DFT results

* Mn2RhS4 [Imma]: r²SCAN with spin–orbit coupling magnetic anisotropy constant 0.35 MJ/m³, magnetic anisotropy energy 0.14 meV per magnetic atom